Computed values

PBEsol run on LaPdGaAl intermetallic (space group R3m), (11-20)-oriented surface, 6.4-Å-thick slab finished: γ_surf = 1.34 J m-2
r2SCAN run on zinc indium chromium selenide ZnInCrSe4 (space group Imma), 600 K finished: cubic force at classical thermal amplitudes (% of harmonic) = 26, percentage contribution of four-phonon processes to the scattering of heat-carrying phonons = 12, Wigner coherence term as a percentage of total κ_L = 10
r2SCAN+rVV10 run on PtSe2(0001) [P-3m1]/TaTe2(20-1) [C2/m] finished: ideal work of separation = 0.380 J m-2, shortest film–substrate distance = 3.52 Å, work function of PtSe2 minus that of TaTe2 = 0.0102 eV
r2SCAN run on neodymium osmium oxide Nd4Os6O19 (space group I23) finished: spin splitting between the valence band edges = 0.13 eV, absolute difference between majority- and minority-spin CBM energies = 0.22 eV
r2SCAN+rVV10 run on cesium vanadium selenide CsVSe3 (space group C2221) finished: number of 5p electrons per cesium atom in filled states = 6.0, cesium 5p band centre (filled states only, Fermi level at zero) = -8.23 eV, number of 3d electrons per vanadium atom in filled states = 3.8, vanadium 3d band centre (filled states only, Fermi level at zero) = -2.58 eV, number of 4p electrons per selenium atom in filled states = 4.5, selenium 4p band centre (filled states only, Fermi level at zero) = -2.60 eV
HSE06 run on In2CrF6 (space group P-1) finished: ion-clamped dielectric constant = 3.02, index of refraction (n) = 1.74, birefringence = 0.198, R (below E_g) = 0.072, electronic polarizability = 12.1 Å³ per formula unit
r2SCAN run on scandium titanium arsenide ScTi3As2 (space group I4mm) finished: rigidity modulus = 74.8 GPa, elastic modulus (E) = 187 GPa, Poisson coefficient = 0.25, density = 5.55 g/cm3, bulk modulus −V(∂P/∂V) = 124 GPa, elastic anisotropy (universal index) = 0.49
vdW-DF run on Pb2Cl5F (space group I4mm) (remark: doubtful: it relaxed to a cell whose proportions differ from the given one's by over 8%) finished: E_f = -1.15 eV/atom
r2SCAN+rVV10 run on SrBiS2F (space group P4/nmm), neutral Sr vacancy, Sr-rich (remark: ends as another defect, in which one Bi atom has moved into the empty site) finished: ΔM_tot = 0.0 Bohr magnetons
r2SCAN+rVV10 run on C12H7N2O7Pr (space group Cc) finished: rigidity modulus = 14.4 GPa, elastic modulus (E) = 38.0 GPa, Poisson coefficient = 0.32, density = 2.47 g/cm3, bulk modulus −V(∂P/∂V) = 30.4 GPa, elastic anisotropy (universal index) = 2.2
vdW-DF2 run on barium gadolinium indium telluride Ba2GdInTe5 (space group Cmc21) finished: net magnetic moment μ = 0.78 Bohr magnetons per atom
r2SCAN run on Mn6Co5Ga (space group P3m1) finished: B_0 = 161 GPa
r2SCAN run on Y6AuZn5 (space group Cmmm) finished: C11 = 124 GPa, C12 = 33.6 GPa, C13 = 53.1 GPa, C22 = 126 GPa, C23 = 50.5 GPa, C33 = 104 GPa
r2SCAN run on La8IrAl2 intermetallic (space group C2/m) finished: computed band gap with SOC = 0.00 eV
r2SCAN+SOC run on KTbGeS4 (space group P21), holes finished: maximum power factor per unit relaxation time (PF/τ) at 300 K = 10 ×10¹⁰ W/(m K² s), maximum power factor per unit relaxation time (PF/τ) at 600 K = 17 ×10¹⁰ W/(m K² s), maximum power factor per unit relaxation time (PF/τ) at 900 K = 23 ×10¹⁰ W/(m K² s)
HSE06 run on MnTiVSe4 (space group Cm) finished: computed lowest direct bandgap = 1.04 eV